Benchmark for Mn3C (Pnma)

Heat capacity at 300 K. Calculations give 88.4 J/(K mol Mn3C) with r2SCAN meta-GGA. In the lab it is 23.3 cal/(mol K) (heat capacity, 293 K).

Density. Calculations give 7.98 g/cm³ with DFT (PBE), 6.84 g/cm³ with r2SCAN meta-GGA and 8.3 g/cm³ with DFT (PBEsol). Measurements give 7.53 g/cm³ (X-ray).

Formation energy. Calculations give -0.168 eV/atom with PET-OMat-S (machine-learned potential), -0.206 eV/atom with DFT (PBEsol), 0.021 eV/atom with r2SCAN meta-GGA, -0.159 eV/atom with MACE-MPA-0 (machine-learned potential) and -0.06 eV/atom with DFT (PBE). In the lab it is -15 kJ/mol, or -0.0389 eV/atom (formation enthalpy, 298 K), -3.6 kcal/mol, or -0.039 eV/atom (formation enthalpy, 298 K), -15.048 kJ/mol, or -0.038991 eV/atom (formation enthalpy, 298 K) and -15.1 kJ/mol, or -0.0391 eV/atom (formation enthalpy, 298 K).